DFT results

NbCo4Ir (space group F-43m) was studied in r2SCAN meta-GGA, where its shortest Co–Co bond length equals 2.35 Å, its distance between the nearest cobalt and iridium atoms equals 2.77 Å and its distance between the nearest niobium and cobalt atoms equals 2.77 Å.
Within r2SCAN meta-GGA, Ca2 I4 Se1 Sn1 (space group Cmcm) is found to have a crystal density of 3.94 g/cm^3 and an atomization energy per atom of 3.23 eV atom⁻¹.
ordered Cd0.4Zn0.6S0.6Se0.4 (space group Imm2) (+3% biaxial (010) strain at constant perpendicular cell length) was studied in r2SCAN meta-GGA, where its frequency of the lowest Γ-point optical mode (negative values denote imaginary frequencies) equals 45.26 cm^-1, its direction-averaged optical dielectric constant equals 5.963 and its direction-averaged n(0) equals 2.442.
Within r2SCAN meta-GGA, Ca1 Pt1 Zn3 (space group Cmcm) is found to have a reflectivity at 450 nm of 68 %, a reflectivity at 550 nm of 77 %, a reflectivity at 633 nm of 76 % and a reflectivity at 650 nm of 76 %.